DFT results

r2SCAN+rVV10 predicts that MnSn3O8 (space group #47) (remark: the magnetic order is undecided) has a magnetic moment of 0.25 Bohr magnetons per atom.
r2SCAN predicts that Rb2P5N (space group #69) (remark: doubtful) has a total (electronic + ionic) dielectric constant of 7.7.
r2SCAN gives MgZrPt4Zn2 (space group P4/mmm) an average Bader volume of Mg of 5.1 Å³, an average Bader volume of Zr of 11.8 Å³, an average Bader volume of Pt of 21.5 Å³ and an average Bader volume of Zn of 11.4 Å³.
r2SCAN+rVV10 gives Pb2TeF2 (space group #139) a formation energy of -1.68 eV per atom.